Cd2Mn3O8 [C2/m], (100) surface, ending in Cd over 4 O
functional: r2SCAN+U
out-of-plane displacement of outer cadmium atoms (positive away from the slab centre): -0.52 angstrom

ordered Mg0.5Zn0.5Se [P-4m2], hydrogen interstitial (H_i)
functional: r2SCAN+rVV10 with HSE06 band edges
(+1/-1) transition level above the valence band: 1.75 eV
(+1/-1) transition level below the conduction band: 1.19 eV

AgMgY2 [P4mm]
functional: LAK
average volume per atom: 27 Å^3/atom

BaBiPt [P-6m2]
functional: r2SCAN+rVV10
N(EF): 0.76 per eV per atom

N2OZr2 [C2/m]
functional: PBEsol
remark: doubtful: two programs disagree under PBEsol
formation energy from the elements: -2.2 eV/atom

Ga4HgP4Se [R3m], phosphorus-site vacancy (VP), 3a site, fractional coordinates 0, 0, 0.05, growth limit where the defect forms most readily
functional: r2SCAN with HSE06 band edges
remark: further charges may be stable
energy of formation for net charge +1 with the electron chemical potential at the VBM: 1.99 eV
energy of formation for net charge 0 with the electron chemical potential at the VBM: 2.41 eV
energy of formation for net charge -1 with the electron chemical potential at the VBM: 3.40 eV
energy of formation for net charge -2 with the electron chemical potential at the VBM: 4.85 eV
energy of formation for net charge -3 with the electron chemical potential at the VBM: 6.35 eV

Ta4W3 [Cm]
functional: r2SCAN
46 component of the elastic stiffness tensor in Voigt notation: 6.2 GPa

Ga3La2Sn3 [Pmmm]
functional: r2SCAN
mean Bader atomic volume of lanthanum: 22.6 Å3
mean Bader atomic volume of gallium: 22.6 Å3
mean Bader atomic volume of tin: 28.8 Å3